Computed values

tetragonal Al1 Ir2 Mn2 Si1 Ti2 (P-4m2) by DFT-r2SCAN => electronic density of states at the Fermi level N(E_F) 0.062 per eV per atom
monoclinic Cl1 Mo1 O4 Tm1 (C2/m) by DFT-r2SCAN => DOS effective mass m_d* of the conduction band 1.5 m_e, N_C (300 K) 4.8e+19 per cm³, splitting between the lowest and second-lowest conduction bands 0.33 eV, hole effective mass m_p* 1.6 m_e, DOS effective mass m*_DOS (holes) 9.2 m_e, valence band effective density of states N_v at 300 K 7e+20 per cm³
trigonal C2 Ga2 Mo1 Ta3 (P3m1) by DFT-r2SCAN => K_0 208 GPa
monoclinic Cu3 P2 Y1 (C2/m) by DFT-r2SCAN => mean Bader effective charge Q_B of Y 1.81 e, mean Bader effective charge Q_B of Cu 0.14 e, mean Bader effective charge Q_B of P -1.11 e
monoclinic Ba2 F7 Sb1 (P2₁/c), gap: G0W0 by the Bethe-Salpeter equation (on r2SCAN's bands, from G0W0's gap) => calculated excitation energy of the lowest bright exciton (using the G0W0 quasiparticle gap) 6.05 eV
hexagonal C1 Ge3 Ti5 (P6₃/mcm) by DFT-r2SCAN => Ti 3d PDOS per atom integrated over occupied states 2.9, DOS-weighted average of E − E_F over occupied Ti 3d states -2.00 eV, Ge 4s PDOS per atom integrated over occupied states 1.4, DOS-weighted average of E − E_F over occupied Ge 4s states -9.12 eV, Ge 4p PDOS per atom integrated over occupied states 3.2, DOS-weighted average of E − E_F over occupied Ge 4p states -3.09 eV
CaLaMgAl (F-43m) by DFT-r2SCAN => unscreened Drude plasma energy 2.76 eV, energy of the lowest plasmon mode 11.11 eV, localized surface plasmon resonance quality factor −ε_1/ε_2 at 633 nm 0.06, fraction of incident sunlight absorbed by an opaque specimen 41 %, T_lum (film thickness 10 nm) 19 %, avg. Im ε_inter for λ from 800 to 2500 nm 30
orthorhombic Ca1 Nb2 O4 (Pbcm) by DFT-r2SCAN => rms displacement of O along the a axis at 298 K 0.065 Å, b-axis RMS displacement of O at 298 K 0.064 Å, O c-axis RMS displacement at 298 K 0.067 Å
orthorhombic As4 La5 Te1 (Immm) by r2SCAN+rVV10 => density of states at the Fermi level with spin-orbit coupling 0.23 per eV per atom
Mg3MoN4 (P-1) by DFT-r2SCAN => calculated band-gap energy 0.79 eV
HfTiN2 (R-3m) by DFT-r2SCAN => modulus of rigidity (G) 178 GPa, Young modulus 439 GPa
WV2Se4Te2 (P3m1), no spin by MVS => density of electronic states g(E) within roughly 0.2 eV on either side of the Fermi level 0.926 states/eV per atom
Ir5Sn7 (I4mm), neutral Ir vacancy, site 8d at 0.24 0 0.32, Ir-rich by DFT-r2SCAN => E_f 1.20 eV
tetragonal As1 Ba1 Fe2 P1 (I4mm), -0.75% uniaxial deformation along [100] by PBEsol+DMFT => largest persistent d-electron local moment in the paramagnet 0.325 μB, largest instantaneous d-shell magnetic moment 1.762 μB, quasiparticle mass enhancement 1.461
monoclinic F6 Na2 Ni1 Zn1 (P2₁/c) by r2SCAN+U => average Bader volume of Na 8.0 Å³, average Bader volume of Zn 8.4 Å³, average Bader volume of Ni 8.7 Å³, average Bader volume of F 13.5 Å³
Ta3Hg2N (P4132) by DFT-r2SCAN => V/N 15.7 A^3/atom